DFT results

r²SCAN+rVV10, quasi-harmonic to first order, at constant pressure run on zinc blende MgSe finished: heat capacity at constant pressure at 300 K by r2SCAN = 46.0 J/(mol K) [lab value: MgSe (rock salt, Fm-3m): heat capacity = 47.98 J/(mol K) (298 K)]
r²SCAN+rVV10, quasi-harmonic to first order, at constant pressure run on zinc blende CdSe (F-43m) finished: heat capacity at constant pressure at 300 K by r2SCAN = 48.2 J/(mol K) [lab value: CdSe (P63mc): heat capacity = 11.8 cal/(mol K)]
r²SCAN, quasi-harmonic to first order, at constant pressure, with the electrons' part, if any run on Li2SiF6 (P321) finished: heat capacity at constant pressure at 300 K by r2SCAN = 176.4 J/(mol K)
r²SCAN, quasi-harmonic to first order, at constant pressure run on BaSn(BO3)2 (R-3) finished: heat capacity at constant pressure at 300 K by r2SCAN = 162 J/(mol K)
r²SCAN, quasi-harmonic to first order, at constant pressure, with the electrons' part, if any run on PtAlGe (F-43m) finished: heat capacity at constant pressure at 300 K by r2SCAN = 71.4 J/(mol K)
r²SCAN, quasi-harmonic to first order, at constant pressure run on NaInS2 (I-42d) finished: heat capacity at constant pressure at 300 K by r2SCAN = 92.4 J/(mol K)
r²SCAN, quasi-harmonic to first order, at constant pressure run on TiW3 (Fm-3m) finished: heat capacity at constant pressure at 300 K by r2SCAN = 96.0 J/(mol K)
r²SCAN, quasi-harmonic to first order, at constant pressure run on La2Zr2O7 pyrochlore finished: heat capacity at constant pressure at 300 K by r2SCAN = 228 J/(mol K)
r²SCAN, quasi-harmonic to first order, at constant pressure run on marcasite-type RuSb2 finished: heat capacity at constant pressure at 300 K by r2SCAN = 71.7 J/(mol K)
r²SCAN, quasi-harmonic to first order, at constant pressure, with the electrons' part, if any run on DyGa3 (Pm-3m) finished: heat capacity at constant pressure at 300 K by r2SCAN = 100.8 J/(mol K)
r²SCAN, quasi-harmonic to first order, at constant pressure, with the electrons' part, if any run on PmNbO4 (C2/c) finished: heat capacity at constant pressure at 300 K by r2SCAN = 117.6 J/(mol K)
r²SCAN, quasi-harmonic to first order, at constant pressure run on B1 SrS finished: heat capacity at constant pressure at 300 K by r2SCAN = 48.0 J/(mol K) [lab value: heat capacity = 48.7 J/(mol K) (298 K)]
r²SCAN+rVV10, quasi-harmonic to first order, at constant pressure run on Na2ZnSnS4 (I-42m) finished: heat capacity at constant pressure at 300 K by r2SCAN = 192.8 J/(mol K)
r²SCAN, quasi-harmonic to first order, at constant pressure, with the electrons' part, if any run on AlWO4 (Immm) finished: heat capacity at constant pressure at 300 K by r2SCAN = 103.2 J/(mol K)
r²SCAN, quasi-harmonic to first order, at constant pressure, with the electrons' part, if any run on RbNbMoO6 (P41) finished: heat capacity at constant pressure at 300 K by r2SCAN = 172.8 J/(mol K)
r²SCAN, quasi-harmonic to first order, at constant pressure, with the electrons' part, if any run on CaAgAs (Pnma) finished: heat capacity at constant pressure at 300 K by r2SCAN = 74.4 J/(mol K)
r²SCAN, quasi-harmonic to first order, at constant pressure run on CaHF (F-43m) finished: heat capacity at constant pressure at 300 K by r2SCAN = 52.5 J/(mol K)
r²SCAN, quasi-harmonic to first order, at constant pressure, with the electrons' part, if any run on CsKMg2F6 (Pm-3m) finished: heat capacity at constant pressure at 300 K by r2SCAN = 227 J/(mol K)
r²SCAN, quasi-harmonic to first order, at constant pressure, with the electrons' part, if any run on Li5NdB16O28 (P1) finished: heat capacity at constant pressure at 300 K by r2SCAN = 655 J/(mol K)